Within r2SCAN meta-GGA, As2 Mn3 Ni3 P1 (P-62m) is found to have a normalized volume derivative of the magnetic moment, (V/M)(dM/dV) of 0.89 and a bulk modulus of elasticity of 120 GPa. Within r2SCAN meta-GGA, Cu2GeS3 (Imm2) is found to have a centroid of the phonon DOS of 206 cm-1, a Θ$_D$ from the first moment of the phonon DOS of 395 K, a width of the widest forbidden frequency range between phonon bands of 54 cm-1, a zero-point energy of 38.3 meV per atom and a specific heat at constant volume at 298 K of 0.458 J g⁻¹ K⁻¹. Experimentally, Cu2GeS3 (Cc) has a Debye temperature of 254 K (300 K). Within r2SCAN meta-GGA, CaAl2Si2-type BaMg$_2$As$_2$ is found to have a relative energy vs. the I4/mmm polymorph of -33.30 meV per atom. Cu3NO3Se (R3c) was studied in DFT (PBEsol), where its calculated electronic band gap equals 0.50 eV. matlockite (PbClF) was studied in r2SCAN meta-GGA, where its 2p orbital population per F atom (occupied states) equals 5.6 and its occupied F 2p band center relative to the valence band maximum equals -3.12 eV. Within r2SCAN meta-GGA, Al2 As3 Ga1 (Cc) is found to have a κ$_{lat}$ along the a axis at 300 K from the phonon Boltzmann equation in r2SCAN of 42.41 W/m-K, a BTE-calculated b-direction phonon thermal conductivity κ$_{ph}$ at 300 K in r2SCAN of 37.68 W/m-K, a c-axis lattice thermal conductivity at 300 K from the Boltzmann transport equation with r2SCAN of 42.00 W/m-K, a r2SCAN BTE mean free path Λ$_{50}$ at 50% thermal conductivity accumulation at 300 K of 419.0 nm, a mean κ$_{lat}$ at 300 K with no phonon–isotope scattering (r2SCAN phonon BTE) of 41.31 W/m-K and a 4ph scattering rate Γ$_{4ph}$ normalised by the total rate for heat-carrying modes at 300 K (BTE with r2SCAN force constants) of 9.4 %. Within r2SCAN+rVV10, amorphous Si$_{0.82}$Na$_{0.12}$Ca$_{0.06}$O$_{1.76}$ (remark: a learned potential made the glass) is found to have a mean Born charge of Ca of 2.28 e, a mean Born charge of Na of 1.09 e, a mean Born charge of O of -1.62 e and a mean Born charge of Si of 3.16 e. The point defect $\mathrm{Si_{P}}$ (site 1 of 6) in Ga1 In2 P3 (Cm) (Si doping level: 16.7%) was studied in HSE06 hybrid DFT, where its calculated maximum bandgap in the neighbourhood of the Fermi energy equals 0.963 eV and its calculated HOMO-LUMO energy gap ΔE$_{HL}$ equals 0.000 eV. The point defect $\mathrm{N_{i}}$ in c-Zr$_3$N$_4$ (I-43d) was studied in r2SCAN with HSE06 band edges (remark: further charges may be stable), where its unpaired-spin count for q = +1 equals 0.00, its unpaired-spin count for q = 0 equals 1 and its unpaired-spin count for q = -1 equals 0.00. The neutral point defect $\mathrm{Kr_{i}}$ in K2 O2 Zn1 (Ibam) (30-atom simulation cell) was studied in HSE06 hybrid DFT, where its calculated maximum bandgap in the neighbourhood of the Fermi energy equals 3.780 eV and its calculated HOMO-LUMO energy gap ΔE$_{HL}$ equals 3.780 eV. Cs2 Mo1 O2 S2 (C2/c) (biaxially strained by -2.4% in the (001) plane) was studied in r2SCAN+D3(BJ), where its E$_{strain}$ equals 4.226 meV per atom and its average in-plane stress (σ$_{xx}$ + σ$_{yy}$)/2 (tensile > 0) equals -1.068 GPa. C2/m ZnV2O6(001) on Pna21 ZnSiN2(100) was studied in r2SCAN+rVV10 with HSE06 band edges, where its hole barrier from the film into the substrate equals -1.02 eV and its electron barrier from the substrate into the film equals -2.32 eV. Within DFT (PBEsol), MgZn3O4 (P-4m2) is found to have a lowest ω$_{opt}$(Γ) (< 0 if imaginary) of 99.73 cm-1. H2 Lu1 N1 O5 (P2$_1$) was studied in r2SCAN+rVV10, where its electron mass parallel to the b-axis equals 5.5 m₀, its effective mass of electrons at an angle of 5° to the normal of the (100) plane equals 12 m₀ and its electron effective mass at 5° from the c axis equals 41 m₀. Mn1 Ni1 O12 V4 (C2) was studied in r2SCAN+U, where its band gap pressure coefficient equals -71.5 meV/GPa, its calculated change in band gap per unit volumetric strain equals 4.41 eV, its calculated a$_V$ (lowest direct gap) equals 5.09 eV, its normalized volume derivative of the magnetic moment, (V/M)(dM/dV) equals -0.09 and its bulk modulus of elasticity equals 61.6 GPa. The point defect $\mathrm{N_{O}}$ in LiGaSi$_2$O$_6$ clinopyroxene (C2/c) (site (0.11, 0.42, 0.14), multiplicity 8, Wyckoff letter f) was studied in r2SCAN with HSE06 band edges (remark: The perfect crystal gains by a distortion that a defect or a carrier set off in another calculation, so it is probably unstable at 0 K, and these numbers are for the undistorted form), where its unpaired-spin count for q = +1 equals 2, its unpaired-spin count for q = 0 equals 1 and its unpaired-spin count for q = -1 equals 0.00. Within OFR2, O6 Ru2 Sr1 (P-31m) is found to have a formation energy from the elements of -1.56 eV per atom. Rh2Pt9Cu (P4/mmm) was studied in r2SCAN meta-GGA, where its DOS at the Fermi level (SOC included) equals 1.38 per eV per atom and its cohesion energy calculated with SO coupling equals 5.12 eV per atom. Within PET-OMat-S (machine-learned potential), MgZn5S4Se2 (P3m1) is found to have a compression modulus of 61 GPa. The $\mathrm{Te_{As}}$–$\mathrm{Be_{Ga}}$ center in As1 Ga1 was studied in HSE06 hybrid DFT, where its net magnetic moment of the defect with charge 0 equals 0 μ_B. Mo (Im-3m) (+1.6% biaxial strain in the (111) plane) was studied in r2SCAN meta-GGA, where its unit-cell parameter a equals 3.169 Å, its crystallographic density D$_x$ equals 10.02 g cm⁻³, its nearest-neighbor distance averaged over all atoms equals 2.689 Å, its shortest Mo nearest-neighbour distance equals 2.689 Å, its longest Mo bond length in the first coordination shell equals 2.762 Å and its strain component in the direction normal to (111) equals -1.410 %. When unstrained Mo (bcc, Im-3m) is measured, a = 3.14 Å (298 K) and the density is 10.24 g/cm³ (293 K). In1 Sb1 (ε_[110] = +2.4%, uniaxial) was studied in r2SCAN meta-GGA, where its lowest ω$_{opt}$(Γ) (< 0 if imaginary) equals 169.0 cm-1. the Ca(001)/TiN(110) interface was studied in r2SCAN+rVV10, where its interfacial work of separation equals 2.51 J/m2, its interfacial work of adhesion (bounded above by 2γ of the metal) equals 1.10 J/m2, its equilibrium contact angle equals 0 ° and its equilibrium interfacial distance d$_0$ equals 1.88 Å. Fe1 Pt1 Rh2 (I-4m2) was studied in vdW-DF-C09, where its net spin moment equals 0.88 μB/atom. TiN(100)/Ca$_3$PN(100) was studied in r2SCAN+rVV10 (remark: this method failed a lab check: work of separation), where its interfacial work of separation equals 1.18 J/m2. The point defect $\mathrm{Li_{Mg}}$ in Cd1 Mg5 S6 (C2/m) (Wyckoff position 4g (0, 0.33, 0), chemical potential limit giving the lowest defect formation energy) was studied in r2SCAN with HSE06 band edges (remark: further charges may be stable), where its charge-state +1 formation energy (E$_F$ at the VB maximum) equals 0.85 eV and its charge-state -1 formation energy (E$_F$ at the VB maximum) equals 1.24 eV. Within DFT-LDA, ordered Cs$_{1.5}$Rb$_{0.5}$Se (P-4m2) (at 0.5 GPa) is found to have an average volume per atom of 42.3 A^3/atom. Cu(HSeO$_3$)$_2$·2H$_2$O (P2$_1$/c) was studied in r2SCAN+rVV10 shifted to the HSE06 gap, where its direct absorption onset at α = 1 μm⁻¹ equals 4.07 eV, its calculated onset–gap separation (E$_{onset}$ − E$_{gap}$) equals 0.02 eV, its direct absorption onset at α = 10 μm⁻¹ equals 4.19 eV, its α at 589 nm (direct transitions only) equals 0.00 per μm and its ideal solar cell efficiency for a 0.5 μm thick absorber with direct absorption only equals 0.0 %. The (0001) facet of Mo4 Nb5 (P-3m1) (8.3 Å slab) was studied in r2SCAN meta-GGA, where its electronic density of states near the Fermi level (within about 0.2 eV) equals 0.797 states/eV per atom. KAlP4O12 (C2/m) (at 600 K) was studied in r2SCAN meta-GGA, where its phonon thermal conductivity along b equals 1.1 W/m-K. Al1 V3 Zr2 (R-3m) was studied in r2SCAN+SOC, where its average volume per atom equals 16.9 A^3/atom. As2 Cd1 (I4$_1$22) was studied in r2SCAN+rVV10, where its crystallographic density D$_x$ equals 5.83 g cm⁻³, its decomposition energy (negative if stable) equals -25 meV per atom and its atomisation energy per atom equals 2.62 eV per atom. When it is measured, the density is 5.86 g/cm³ (293 K).